HSE06+SOC gives electrons in YPd2Sb (Fm-3m) a thermopower S with 1e+18 carriers/cm³ at 900 K of -15 μV K⁻¹, a thermopower S with 1e+19 carriers/cm³ at 900 K of -15 μV K⁻¹, a thermopower S with 1e+20 carriers/cm³ at 900 K of -16 μV K⁻¹ and a thermopower S with 1e+21 carriers/cm³ at 900 K of -20 μV K⁻¹.